DFT results

Formula  Space group  Functional  Peak figure of merit with holes at 600 K for the lattice scaled from 300 K
ordered Ga₀.₅Al₀.₅As₀.₅P₀.₅  R3m, no. 160  derived from AMSET without the carriers' screening of phonons (r²SCAN's bands fitted to HSE06's, with spin-orbit coupling), and from the phonons' Boltzmann equation (r²SCAN+rVV10)  0.073